| Compound | Space group | System | Method | Remark | Result |
|---|---|---|---|---|---|
| c-In2O3 | - | pair made of a W dopant on an In site and a C dopant on an O site | HSE | a level of C_O–W_In may be missing | (+3/+1) thermodynamic transition level above the valence band edge 1.81 eV; (+3/+1) thermodynamic transition level below the conduction band edge 0.79 eV |
| HfO2 | P42/nmc | N dopant on an O site | HSE | further charges may be stable | (+3/+1) thermodynamic transition level above the valence band edge 2.12 eV; (+3/+1) thermodynamic transition level below the conduction band edge 4.25 eV; (+1/−1) thermodynamic transition level above the valence band edge 2.46 eV; (+1/−1) thermodynamic transition level below the conduction band edge 3.90 eV |
| ZrS3 | P21/m | P dopant on a S site, Wyckoff position 2e at (0.03, 0.25, 0.83) | r2SCAN+rVV10 with HSE06 band edges | - | (0/−1) thermodynamic transition level above the valence band edge 1.26 eV; (0/−1) thermodynamic transition level below the conduction band edge 0.72 eV |
| ZrO2 | P42/nmc | native Zr interstitial | HSE | further charges may be stable | (+4/+3) thermodynamic transition level above the valence band edge 3.71 eV; (+4/+3) thermodynamic transition level below the conduction band edge 2.01 eV; (+3/+2) thermodynamic transition level above the valence band edge 3.77 eV; (+3/+2) thermodynamic transition level below the conduction band edge 1.94 eV; (+2/+1) thermodynamic transition level above the valence band edge 4.17 eV; (+2/+1) thermodynamic transition level below the conduction band edge 1.55 eV |